DFT results

formula  symmetry  system  theory  remark  result
calcite-type MgCO3  -  Cl_O  r²SCAN with HSE06 band edges  -  number of unpaired spins in charge state +1 0.00; number of unpaired spins in charge state 0 1; number of unpaired spins in charge state -1 0.00
triclinic ZnV2O4  P1  -  r²SCAN+U  -  minimum V–O interatomic distance 1.90 Å; minimum Zn–O interatomic distance 1.93 Å
tetragonal Bi2Cu2O2TeSe  P4mm  electrons  r²SCAN with spin–orbit coupling  The undoped crystal's own electrons and holes change the coefficient by 10 μV/K or more up to 10¹⁹ per cm³ at 300 K, up to 10²⁰ at 600 K and up to 10²⁰ at 900 K, and the second set's often at heavier doping and lower temperature too. Those values, of which some even have their sign reversed, hang on the gap, and on giving electrons and holes the same relaxation time. r2SCAN can close a real gap. HSE06 gives these bands a gap of 0.24 eV  largest ratio of power factor to scattering time at 900 K with a thermopower of at least 100 μV/K in magnitude 50 ×10¹⁰ W/(m K² s)
Sr2HfZrO6  Fm-3m  -  r2SCAN meta-GGA  -  modulus of elasticity in shear 102 GPa; modulus of elasticity in tension 255 GPa; Poisson ratio (ν) 0.25; calculated density 6.36 g/cm^3; inverse volume compressibility 171 GPa; elastic anisotropy (universal index) 0.32
monoclinic BaAu11Ga  C2/m  (110) surface plane  r2SCAN meta-GGA  -  COOH adsorption energy using the regularized-restored SCAN (r²SCAN) functional -1.54 eV; HCOO adsorption energy using the regularized-restored SCAN (r²SCAN) functional -1.85 eV; r2SCAN adsorption energy difference (COOH minus HCOO) 0.309 eV
monoclinic Sr2PdBr  P21/m  -  r²SCAN+rVV10  -  N_4d(E_F) of Sr in states/(eV·Sr atom) 0.46; N_4d(E_F) of Pd in states/(eV·Pd atom) 0.081; N_4p(E_F) of Br in states/(eV·Br atom) 0.039
tetragonal Pd2HgAl  P4/mmm  (001) surface plane  r2SCAN meta-GGA  -  work function Φ 3.85 eV
tetragonal Bi2O2Te(112) with a B2 TlCl(100) overlayer  -  -  r²SCAN+rVV10 with HSE06 band edges  -  valence band offset (film relative to the substrate) -0.792 eV; conduction band offset (film relative to the substrate) 1.27 eV
tetragonal Cu2ZnSnSe4  I-42m  Al_Sn  r²SCAN with HSE06 band edges  -  (0/-) acceptor level above the valence band 0.05 eV; (0/-) acceptor level below the conduction band 0.56 eV
tetragonal TiVN2  P4/mmm  N diffusion via vacancies, path: the easiest that leads in all three directions  r²SCAN on a learned potential's paths  -  migration barrier E_m for 3D percolation 3.42 eV
triclinic C5H7N3O4  P-1  -  HSE06 hybrid DFT  -  theoretical bandgap 4.45 eV
Pt2InAl  Pmmm  -  r2SCAN meta-GGA  -  magnitude of C_Q(Al) 2.51 MHz; highest-frequency Al NQR line 0.731 MHz